Calculated properties

Calculations on HfRh₂Zn (space group P4/mmm, tetragonal) with DFT-r2SCAN yield an energy of formation of -0.88 eV/atom. With DFT-r2SCAN, we obtain for Ti₃MnRu₄ (space group P4/mmm, tetragonal) a mean Bader charge (Ti) of 1.45 e, a mean Bader charge (Mn) of 0.66 e and a mean Bader charge (Ru) of -1.25 e. Calculations on Mo₃AsP₂ (space group P-6m2, hexagonal) with r2SCAN+SOC yield a volume of 15.0 Å³/atom. Calculations on a (111) slab of A15 Mo₃Pt (3 Mo termination above Pt and, on the other side, Pt termination above 3 Mo) with DFT-r2SCAN yield a mean surface energy of 2.92 J/m² and a mean tensile surface stress averaged over directions of 0.2 N/m. Calculations on Er2OS2 (space group P21/c) with DFT-r2SCAN yield an energy of formation of -2.98 eV/atom. With DFT-r2SCAN, we obtain for Nb₆PdAu (space group Pm-3, cubic) a states at Fermi level with spin-orbit coupling of 1.38 per eV per atom. With DFT-r2SCAN, we obtain for Y₃CmS₆ (space group P2₁/m, monoclinic) a nearest neighbours (Y–S) of 2.66 Å and a nearest neighbours (Cm–S) of 2.86 Å. With r2SCAN+rVV10, we obtain for C₁₂H₁₄Cu₃N₁₆O₆ (space group P-1, triclinic) a Curie temperature of 11 K, a mean field temperature of 64 K, a Curie Weiss temperature of 53 K and a magnon bandwidth of 79 meV.